Simulation summary

NaNi3O6 in P-31m by r2SCAN → conventional cell volume (10 atoms) 115.7 Å³, volume per atom 11.57 Å³
Cs$_3$PrN$_2$ in P$\bar{4}$2$_1$m, no. 113 by r2SCAN → conventional cell volume 2916 Å³, number of atoms in the cell 48
Cu2InAlTe4 in I-4 by r2SCAN+rVV10 → conventional cell volume 454.9 Å³, number of formula units Z 2
ordered Sn$_{0.5}$Ge$_{0.25}$Si$_{0.25}$ in R3m, no. 160 by PBE → conventional cell volume (hexagonal axes) 347.9 Å³, number of atoms in the cell 12
CaMg$_2$P$_2$O$_8$ in P$\bar{3}$, no. 147 by PBEsol → conventional cell volume 174.3 Å³, number of atoms in the cell 13, volume per atom 13.41 Å³
Sr$_2$CuAsN in P2$_1$/m, no. 11 by r2SCAN → conventional cell volume (10 atoms) 219.4 Å³, volume per atom 21.94 Å³
K$_3$YSb$_2$O$_6$ in P$\bar{3}$m1, no. 164 by r2SCAN → conventional cell volume 224.5 Å³, number of atoms in the cell 12
KBa3(N3)Te3 in P2/m by r2SCAN → conventional cell volume 347.3 Å³, number of atoms in the cell 10
SrLa$_2$O$_2$F$_4$ in I4/mmm, no. 139 by BLYP → conventional cell volume 284.3 Å³, number of atoms in the cell 18
HfTaNb in I4mm by PET-OMat-S (machine-learned potential) → conventional cell volume (Z = 2) 118.0 Å³
Ti$_7$Ta in Amm2, no. 38 by r2SCAN → conventional cell volume (16 atoms) 278.4 Å³, volume per atom 17.40 Å³
CsMgBr3 in No. 194 by r2SCAN+rVV10 → conventional cell volume (10 atoms) 318.2 Å³